Simulation summary

[r²SCAN] Y2NiCu [Amm2], (011) surface, ending in Y over Ni: E_vac − EF = 2.59 eV
[r²SCAN+D3(BJ)-ATM] Zr4TiZn5 [P4/mmm], (110) surface, 6.9 Å film: E_vac − EF = 4.14 eV
[r²SCAN+rVV10] Cu2CdGeTeSe3 [Cm], (20-1) slab, top layer CdSe2, then Ge: E_vac − EF = 5.34 eV
[r²SCAN] YRu2Ge2 [I4/mmm], (101) slab, top layer Ge, then Ru: E_vac − EF = 4.69 eV
[r²SCAN] HoAu4 [I4/m], (121) slab, top layer HoAu4, then HoAu4: E_vac − EF = 4.37 eV
[r²SCAN+rVV10] VTc2Sb [Fm-3m], (110) slab: E_vac − EF = 4.44 eV
[r²SCAN] Zr2TaC2 [C2/c], (131) slab: E_vac − EF = 3.69 eV
[r²SCAN] SrPd5 [P6/mmm], (21-31) slab: E_vac − EF = 4.17 eV
[r²SCAN] GdSn [Cmcm], (101) slab: E_vac − EF = 3.89 eV
[r²SCAN+rVV10] Sc2SbTe [P63/mmc], (10-10) surface: E_vac − EF = 3.93 eV
[r²SCAN] TiTa [P4/nmm], (100) slab, 4.9 Å film: E_vac − EF = 3.53 eV
[r²SCAN] Zr3Ru4Sb [R-3m], (0001) slab, top layer half a plane of Sb, then Ru: E_vac − EF = 4.39 eV
[r²SCAN] Heusler Co2TiAl [Fm-3m], (111) slab, top layer Ti, then Co: E_vac − EF = 3.06 eV
[r²SCAN+rVV10] niobium triselenide (NbSe3) [P2_1/m], (001) slab, top layer half a plane of Se, then Nb, Se, Se, Se, 2 Se, Nb, Nb, 2 Se, Se, Se, Se, Se, Nb, Nb, 2 Se and Se: E_vac − EF = 5.71 eV
[r²SCAN] Fe3Co4Ge [P4/mmm], (101) surface, ending in 2 Co over 2 Fe: E_vac − EF = 4.10 eV
[LDA] Ta3Be2Si [Cmcm], (112) slab: E_vac − EF = 4.43 eV
[r²SCAN] Ba8NiPdAu2 [P2/m], (001) slab, top layer half a plane of Ba, then 2 Au: E_vac − EF = 2.50 eV
[r²SCAN] Ti4Al2CN [P-3m1], (0001) slab, top layer Ti, then C: E_vac − EF = 4.73 eV
[PBEsol] La3Ni2Ge2 [Pbcm], (111) slab, no spin: E_vac − EF = 2.75 eV
[r²SCAN+rVV10] SrPd2Bi2 [P2_1/m], (001) slab, top layer Pd, then Bi: E_vac − EF = 4.37 eV
[r²SCAN] Ni3Ga2As [Pnma], (101) surface, no spin: E_vac − EF = 4.66 eV
[r²SCAN] CaLa2Ag3 [P4/mmm], (001) slab, top layer Ca, then Ag: E_vac − EF = 3.06 eV
[LDA] Ni2AsSe2, 2D sheet, two layers, turned 180°, Se over As: E_vac − EF = 5.39 eV
[r²SCAN] IrCo2 [C2/m], (100) slab, 8.9 Å film: E_vac − EF = 4.91 eV
[r²SCAN] Ca3Ni4Si4 [I-43m], (211) surface, ending in NiSi (out of CaNiSi) over 2 Ni: E_vac − EF = 3.96 eV
[r²SCAN] Mg2NiCu3 [R-3m], (01-12) slab, top layer Mg, then NiCu: E_vac − EF = 3.62 eV
[HSE06] LuZnSn2 [P4/nmm], (100) slab, 8.5 Å film: E_vac − EF = 3.98 eV
[r²SCAN] ScAl2B6 [P6/mmm], (0001) slab: E_vac − EF = 4.23 eV
[r²SCAN] ordered AuGa1.5Al0.5 [P4/nmm], (102) slab: E_vac − EF = 4.38 eV
[r²SCAN] Mn3Co4Ga [I4/mmm], (112) surface: E_vac − EF = 4.10 eV
[PBEsol] Cs2NaTiBr6, (110)-oriented slab, about 8 Å thick, with I for the outermost Br: E_vac − EF = 4.12 eV
[r²SCAN] Y2WIr3 [R-3m], (01-15) surface: E_vac − EF = 3.73 eV